{"compound": "Pd8SbSe2", "space_group": "C2/m, #12", "system": "(100) slab, slab thickness = 20.9 Å", "method": "r2SCAN+SOC", "average DOS within approximately ±0.2 eV of the Fermi level [states/eV per atom]": 0.449}
{"compound": "TiAu4", "space_group": "I4/m, #87", "system": "+1.5% axial strain in the [100] direction", "method": "HSE06", "average DOS within approximately ±0.2 eV of the Fermi level [states/eV per atom]": 0.308, "strain energy per atom [meV per atom]": 0.874, "uniaxial normal stress (compression negative) [GPa]": 1.181}
{"compound": "LaYS2", "space_group": "R-3m, #166", "method": "PBEsol", "average DOS within approximately ±0.2 eV of the Fermi level [states/eV per atom]": 0.500, "average vF [10⁵ m/s]": 6.492, "unscreened plasma energy averaged over polarisation directions [eV]": 5.874, "Drude plasma frequency for light polarized in the basal plane [eV]": 5.744, "Drude ħω_p (c-axis component) [eV]": 6.127, "directionally averaged resistivity–mean free path product [10⁻¹⁶ Ω m²]": 11.61}
{"compound": "ordered Cd2PdGa0.5Al0.5", "space_group": "P-6m2, #187", "system": "(0001) in-plane biaxial strain of +2.4%", "method": "r2SCAN+rVV10", "average DOS within approximately ±0.2 eV of the Fermi level [states/eV per atom]": 0.240}
{"compound": "chalcopyrite CuTlTe2", "system": "under biaxial strain of -1.5% in the (001) plane, other dimensions fixed", "method": "rMS-RPBEl", "average DOS within approximately ±0.2 eV of the Fermi level [states/eV per atom]": 0.092}
{"compound": "In2NSb", "space_group": "R3m", "method": "PBEsol+SOC", "remark": "doubtful", "average DOS within approximately ±0.2 eV of the Fermi level [states/eV per atom]": 0.344, "average vF [10⁵ m/s]": 4.435}
{"compound": "BaLuCuFeO5", "space_group": "P4mm, #99", "system": "-0.75% axial strain in the [110] direction", "method": "PBEsol", "remark": "not the ground state", "average DOS within approximately ±0.2 eV of the Fermi level [states/eV per atom]": 0.260, "spin polarization near the Fermi level [%]": -18.02, "largest local magnetic moment (spin contribution) [μB]": 3.406, "strain energy per atom [meV per atom]": 0.618, "uniaxial normal stress (compression negative) [GPa]": -2.111}
{"compound": "TiNiSi4", "space_group": "F222, #22", "method": "MS1", "average DOS within approximately ±0.2 eV of the Fermi level [states/eV per atom]": 0.550}
{"compound": "B11 TiAu", "space_group": "P4/nmm", "method": "HISS", "average DOS within approximately ±0.2 eV of the Fermi level [states/eV per atom]": 0.352, "average vF [10⁵ m/s]": 6.330}
{"compound": "Ag5Cu3", "space_group": "P2/m, #10", "system": "(001) in-plane biaxial strain of +0.8%", "method": "HISS", "average DOS within approximately ±0.2 eV of the Fermi level [states/eV per atom]": 0.240}
{"compound": "orthorhombic Ti3Sn", "system": "(010) slab, slab thickness = 5.2 Å", "method": "HSEsol", "average DOS within approximately ±0.2 eV of the Fermi level [states/eV per atom]": 1.150}
{"compound": "HfZrMo2N4", "space_group": "P3m1", "method": "rev-vdW-DF2", "average DOS within approximately ±0.2 eV of the Fermi level [states/eV per atom]": 0.464}
{"compound": "NbWMoSe6", "space_group": "Cm, #8", "system": "(010) in-plane biaxial strain of -1%", "method": "r2SCAN+D3(BJ)", "average DOS within approximately ±0.2 eV of the Fermi level [states/eV per atom]": 0.393, "strain energy per atom [meV per atom]": 1.618, "direction-averaged in-plane stress σip (positive for tension) [GPa]": -1.274}
{"compound": "MnGa", "space_group": "Pm-3m, #221", "method": "v2-sregTM", "average DOS within approximately ±0.2 eV of the Fermi level [states/eV per atom]": 0.752, "average vF [10⁵ m/s]": 4.014, "spin polarization near the Fermi level [%]": -46.07, "largest local magnetic moment (spin contribution) [μB]": 3.152}
{"compound": "TaFeIr2", "space_group": "I-4m2", "method": "PBEsol+SOC", "remark": "not the ground state", "average DOS within approximately ±0.2 eV of the Fermi level [states/eV per atom]": 1.115, "largest local magnetic moment (spin contribution) [μB]": 2.095, "maximum on-site orbital magnetic moment (absolute value) [μB]": 0.125}
{"compound": "Hf4N3", "space_group": "C2/m, #12", "system": "(001) in-plane biaxial strain of -3%", "method": "HSE06", "average DOS within approximately ±0.2 eV of the Fermi level [states/eV per atom]": 0.292, "strain energy per atom [meV per atom]": 34.20, "direction-averaged in-plane stress σip (positive for tension) [GPa]": -14.41}
{"compound": "Y2ZrN3", "space_group": "P-3m1, #164", "system": "12 GPa", "method": "PBEsol+SOC", "average DOS within approximately ±0.2 eV of the Fermi level [states/eV per atom]": 0.184}
{"compound": "PtCoNi2Si2", "space_group": "P4mm", "method": "optB88-vdW", "average DOS within approximately ±0.2 eV of the Fermi level [states/eV per atom]": 0.553}
{"compound": "Cr6IrRh", "space_group": "Pm-3", "system": "-1% biaxial strain in the (001) plane", "method": "r2SCAN", "average DOS within approximately ±0.2 eV of the Fermi level [states/eV per atom]": 1.403, "direction-averaged in-plane stress σip (positive for tension) [GPa]": -5.451}
{"compound": "NiIn2", "space_group": "Fm-3m, #225", "system": "(001) in-plane biaxial strain of +1%", "method": "HSE06", "average DOS within approximately ±0.2 eV of the Fermi level [states/eV per atom]": 0.353, "average vF [10⁵ m/s]": 12.32, "strain energy per atom [meV per atom]": 2.476, "direction-averaged in-plane stress σip (positive for tension) [GPa]": 1.869}
{"compound": "Sn5Pb2Si3", "space_group": "R3m", "system": "on the lattice of Sn5Ge2Si3", "method": "HSE06", "average DOS within approximately ±0.2 eV of the Fermi level [states/eV per atom]": 0.135}
{"compound": "ordered Ti2NiSi1.5Ge0.5", "space_group": "Amm2, #38", "method": "r2SCAN", "average DOS within approximately ±0.2 eV of the Fermi level [states/eV per atom]": 0.546}
{"compound": "ScZrN", "space_group": "P-6m2", "method": "MS1", "average DOS within approximately ±0.2 eV of the Fermi level [states/eV per atom]": 0.369}
{"compound": "LuAgZn2", "space_group": "R-3m, #166", "system": "in the LaAgZn2 lattice", "method": "HISS+SOC", "average DOS within approximately ±0.2 eV of the Fermi level [states/eV per atom]": 0.619, "average vF [10⁵ m/s]": 6.448}